{"formula": "BaAg3Al5", "sg": "Cmcm", "xc": "r²SCAN", "reflectance (450 nm) [%]": 65, "reflectance (550 nm) [%]": 61, "reflectance (633 nm) [%]": 59, "reflectance (650 nm) [%]": 58}
{"formula": "P4_2/mnm NiF2(110)/P4_2/mnm MgF2(110)", "xc": "r²SCAN+rVV10 with HSE06 band edges", "valence offset (film less substrate) [eV]": 2.12, "conduction offset (film less substrate) [eV]": -1.53}
{"formula": "alpha-lithium ditellurite", "xc": "r²SCAN+rVV10", "elastic constant (C46) [GPa]": -22.4}
{"formula": "KAu4In2", "sg": "I4/mcm", "xc": "r²SCAN", "field gradient Vzz (K) [×10²¹ V/m²]": 3.52, "field gradient's asymmetry (K)": 0.00, "quadrupole coupling size (K) [MHz]": 5.13, "highest NQR line (K) [MHz]": 2.56, "field gradient Vzz (In) [×10²¹ V/m²]": -12.5, "field gradient's asymmetry (In)": 0.64}
{"formula": "Fe2P3S", "sg": "Pm", "xc": "r²SCAN", "plasma frequency [eV]": 2.10, "rms Fermi velocity [×10⁵ m/s]": 3.50, "resistivity times mean free path [×10⁻¹⁶ Ω m²]": 39.5, "lowest plasma frequency [eV]": 1.37, "highest plasma frequency [eV]": 2.86, "resistivity times mean free path along best axis [×10⁻¹⁶ Ω m²]": 21.0}
{"formula": "Pm-3m Ca3SnO(100)/P4_2/ncm AuBr(001)", "xc": "r²SCAN+rVV10 with HSE06 band edges", "valence offset (film less substrate) [eV]": 0.833, "conduction offset (film less substrate) [eV]": -1.43}
{"formula": "BeZnGe2As4", "sg": "#82", "case": "oxygen-on-arsenic substitution", "xc": "r²SCAN with HSE06 band edges", "transition level above valence band (0/-1) [eV]": 0.40, "transition level below conduction band (0/-1) [eV]": 0.90}
{"formula": "Gd3ONSe2", "sg": "C2/m", "case": "neutral Gd vacancy, site 4i at 0.04 0 0.26, Gd-rich", "xc": "r²SCAN", "unrelaxed formation energy [eV]": 11.07, "change of net moment [μB]": 6}
{"formula": "Hg2NCl", "sg": "#194", "xc": "GLLB-SC", "hole mass (harmonic mean over directions) [m_e]": 1.098}
{"formula": "Ti4Nb2Mn", "sg": "#12", "xc": "r²SCAN", "energy of formation [eV per atom]": 0.03}
{"formula": "CaMgGe", "sg": "Pnma", "xc": "r²SCAN", "remark": "without LO-TO splitting", "top optical phonon [cm⁻¹]": 274}
{"formula": "ZnNiMnO4", "sg": "#91", "xc": "r²SCAN+U and HSE06", "strongest infrared line [cm-1]": 543, "strongest infrared line's intensity [km/mol]": 972, "total infrared intensity [km/mol]": 4698, "highest polar longitudinal frequency [cm-1]": 707}